1. Li4Ho3ScTe8 (P-3m1): r2SCAN+rVV10 (remark: 4f moments left out) total magnetic moment 0.00 μB/formula unit
2. K2NiF4-type rubidium tetrafluoromanganate(II): DFT (r2SCAN) magnetic moment per formula unit 0.00 μB
3. mercury chromite (HgCr2O4) (Fd-3m): r2SCAN+U net magnetic moment per formula unit 6.00 μB
4. RaCu2TiS4 (P3121): r2SCAN+rVV10 net moment 0.00 μB/formula unit